With r2SCAN, we obtain for YAsS [Pnma, #62] a volume of the unit cell (Z = 4) of 250.6 Å³.
With PET-MAD-S 1.6 (machine-learned potential), we obtain for yttrium gallium nitride (YGa3N4) [Pmm2, #25] a cell volume V of 102.7 Å³ and a number of formula units Z of 1.
With optB88-vdW, we obtain for CdI2-type platinum diselenide a cell volume V (3 atoms) of 65.34 Å³.
With HSE06, we obtain for InAl5P2As4 [P3m1, #156] a cell volume V (12 atoms) of 274.7 Å³.
With r2SCAN, we obtain for hafnium tungsten silicide (HfWSi) [P-62m, #189] a conventional cell volume of 147.2 Å³ and a number of atoms in the cell of 9.
Calculations on Pd2BaPAs [P4mm, #99] with SevenNet-l3i5 (machine-learned potential) yield a unit-cell volume of 112.1 Å³ and a number of atoms in the cell of 5.
With B3LYP, we obtain for Ba6Ge25 clathrate a cell volume (Z = 4) of 3417 Å³.
Calculations on barium iridium rhodium boride (BaIrRhB2) [I-4m2, #119] with r2SCAN yield a unit cell volume (Z = 2) of 176.3 Å³.
With r2SCAN, we obtain for YCu4Sn intermetallic [F-43m, #216] a cell volume V of 376.6 Å³ and a number of formula units Z of 4.
With PET-MAD-S 1.6 (machine-learned potential), we obtain for ordered Ba0.25Sr0.75O [Pm-3m, #221] a volume of the conventional unit cell of 146.5 Å³ and a number of atoms in the cell of 8.
With r2SCAN, we obtain for terbium cobalt germanide (TbCoGe3) [Cmmm, #65] a cell volume V (20 atoms) of 358.0 Å³ and a volume per atom of 17.90 Å³.
Calculations on calcium beryllium silicide (Ca3Be23Si4) [P321, #150] with r2SCAN yield a unit cell volume (30 atoms) of 358.2 Å³.
Calculations on Mg6PtIn2 [P-62m] with vdW-DF-cx yield a volume of the conventional unit cell (9 atoms) of 192.8 Å³.
With r2SCAN+rVV10, we obtain for barium tin oxide (Ba3Sn2O7) [Cmmm, #65] a volume of the conventional unit cell of 368.8 Å³, a number of atoms in the cell of 24 and a volume per atom of 15.37 Å³.
Calculations on Ge4SiO4Se6 [I-4, #82] with r2SCAN yield a cell volume V of 862.2 Å³ and a number of formula units Z of 2.
With r2SCAN+rVV10, we obtain for sodium bismuth oxide (NaBiO2) [C2/c, #15] a unit cell volume of 241.9 Å³, a number of formula units Z of 4 and a volume per atom of 15.12 Å³.
Calculations on chromium diantimonide [Pnnm, #58] with MS2 yield a cell volume (6 atoms) of 135.0 Å³.
With GAM, we obtain for AlGa3NP3 [Amm2, #38] a cell volume (16 atoms) of 292.3 Å³ and a volume per atom of 18.27 Å³.
Calculations on antimony triselenide [Pnma, #62] with MACE-MPA-0+D3(BJ) (machine-learned potential) yield a cell volume V of 547.5 Å³ and a number of atoms in the cell of 20.
With r2SCAN, we obtain for In2CdGeN4 [I-42m, #121] a volume of the conventional unit cell of 229.0 Å³ and a number of formula units Z of 2.
With LDA, we obtain for ordered Cd0.5Zn0.5O [P-4m2, #115] a unit cell volume (4 atoms) of 53.62 Å³ and a volume per atom of 13.40 Å³.
Calculations on AsSb3STe2Se3 [Cm, #8] with PBE+D3(BJ) yield a unit-cell volume (20 atoms) of 541.4 Å³ and a volume per atom of 27.07 Å³.
Calculations on PtGaAl intermetallic [F-43m, #216] with r2SCAN yield a unit-cell volume of 206.9 Å³, a number of formula units Z of 4 and a volume per atom of 17.24 Å³.
Calculations on vanadium nickel oxide (V3NiO8) [Cm, #8] with PBEsol yield a conventional cell volume of 263.0 Å³ and a number of atoms in the cell of 24.